HgMgCl₄ (P-4m2) | SevenNet-l3i5+D3(BJ) (machine-learned potential) (remark: doubtful: it relaxed to a cell whose proportions differ from the given one's by over 8%) | unit cell volume (6 atoms) 165.2 Å³ | volume per atom 27.53 Å³
Al₂CuAgSe₄ (Amm2) | B1WC | unit cell volume 360.6 Å³ | number of atoms in the cell 16
SnGe₃SSe₃ (I4mm) | BLYP | unit cell volume (16 atoms) 428.4 Å³
Mo10Si6C (P-31m) | r2SCAN meta-GGA | unit cell volume (Z = 1) 234.0 Å³ | volume per atom 13.77 Å³
DyWO4 (P2/c) | HSE06+D3 | unit cell volume (12 atoms) 141.8 Å³
rubidium tetrafluoroberyllate (Rb₂BeF₄) (P-3m1) | DFT (PBE) | unit cell volume (14 atoms) 268.1 Å³
In₈Mg (I4/mmm) | r2SCAN meta-GGA | unit cell volume (18 atoms) 456.7 Å³
Sn5Ge3Si2 (Imm2) | r2SCAN meta-GGA | unit cell volume 562.2 Å³ | number of atoms in the cell 20
Pd₂Zr (I4/mmm) | N12 | unit cell volume (6 atoms) 101.7 Å³
AgCu₂La₂ (Cmmm) | r2SCAN meta-GGA | unit cell volume (10 atoms) 232.5 Å³
AlBaBO₄ (Cm) | r2SCAN meta-GGA | unit cell volume 189.7 Å³ | number of formula units Z 2
chromium(II) chloride (CrCl₂) (Pnnm) | DFT (PBEsol) | unit cell volume 129.2 Å³ | number of atoms in the cell 6 | volume per atom 21.54 Å³